Computed values

wurtzite GaP (space group P63mc)
functional: DFT-PBEsol
arithmetic mean of the Voigt and Reuss shear moduli: 52.03 GPa
Hill-averaged Young's modulus: 129.5 GPa
elastic stiffness coefficient c11: 160.6 GPa
elastic stiffness coefficient c12: 53.74 GPa
elastic stiffness coefficient c13: 36.11 GPa
lab value: GaP (F-43m): shear modulus = 56.5 GPa, Young's modulus = 142 GPa

ordered Si0.125Ge0.875 (space group P-43m)
functional: DFT-PBEsol
arithmetic mean of the Voigt and Reuss shear moduli: 50.86 GPa
Hill-averaged Young's modulus: 123.2 GPa
largest normal-mode wavenumber at the simulation cell's Brillouin-zone center: 377.4 cm^-1
ΔH_mix from the Fd-3m end members Ge and Si: 6.281 meV/atom
Poisson's ratio from the Hill-averaged bulk and shear moduli: 0.211
empirically estimated Vickers hardness: 7.681 GPa

ordered ZnIn0.5Al0.5GaO4 (space group Cm)
functional: MACE-MPA-0+D3(BJ) (machine-learned potential)
arithmetic mean of the Voigt and Reuss shear moduli: 59.97 GPa
Hill-averaged Young's modulus: 161.1 GPa
largest normal-mode wavenumber at the simulation cell's Brillouin-zone center: 678.1 cm^-1
energy of mixing ΔE_mix (reference states: Zn2InAl3O8 and Zn2InGa3O8, both in space group Cm): -9.041 meV/atom

CaF2 (space group Fm-3m), at 16 GPa
functional: DFT-PBEsol
arithmetic mean of the Voigt and Reuss shear moduli: 53.31 GPa
Hill-averaged Young's modulus: 143.5 GPa
elastic stiffness coefficient c11: 246.7 GPa
elastic stiffness coefficient c12: 108.7 GPa
elastic stiffness coefficient c44: 44.84 GPa
lab value: CaF2 (Fm-3m) at ambient pressure: shear modulus = 42.6 GPa (298 K, Hill average of single-crystal elastic constants, ultrasonic), Young's modulus = 110 GPa, C12 = 44.8 GPa (single crystal); CaF2 (cubic, Fm-3m) at ambient pressure: C44 = 33.7 GPa (single crystal); CaF2 (fluorite, Fm-3m) at ambient pressure: C11 = 165 GPa (single crystal, 298 K)

zinc-blende ZnS (space group F-43m), -0.75% [111] uniaxial strain
functional: DFT-PBEsol
arithmetic mean of the Voigt and Reuss shear moduli: 34.51 GPa
Hill-averaged Young's modulus: 90.66 GPa
strain-induced change in total energy: 0.550 meV/atom
Poisson's ratio from the Hill-averaged bulk and shear moduli: 0.313
isotropic aggregate V_P: 5.475 km/s
lab value: unstrained ZnS (F-43m): Young's modulus = 74.5 GPa (Cleartran grade); unstrained ZnS (β, F-43m): shear modulus = 31.2 GPa, Poisson's ratio = 0.32, longitudinal speed of sound = 5.51 km/s

cubic Rb2S
functional: DFT-PBEsol
arithmetic mean of the Voigt and Reuss shear moduli: 8.07 GPa
Hill-averaged Young's modulus: 21.11 GPa
elastic stiffness coefficient c11: 31.96 GPa
elastic stiffness coefficient c12: 11.53 GPa
elastic stiffness coefficient c44: 6.89 GPa

TiRhCoAl (space group P4mm)
functional: MACE-MPA-0 (machine-learned potential)
arithmetic mean of the Voigt and Reuss shear moduli: 76.78 GPa
Hill-averaged Young's modulus: 203.0 GPa
elastic stiffness coefficient c11: 256.6 GPa
elastic stiffness coefficient c12: 170.8 GPa
elastic stiffness coefficient c13: 143.3 GPa
elastic stiffness coefficient c33: 281.1 GPa

CaCu2Si2 (space group I4/mmm)
functional: PET-OMAD-S (machine-learned potential)
arithmetic mean of the Voigt and Reuss shear moduli: 60.59 GPa
Hill-averaged Young's modulus: 150.2 GPa
elastic stiffness coefficient c11: 174.6 GPa
elastic stiffness coefficient c12: 39.34 GPa
elastic stiffness coefficient c13: 63.62 GPa
elastic stiffness coefficient c33: 187.0 GPa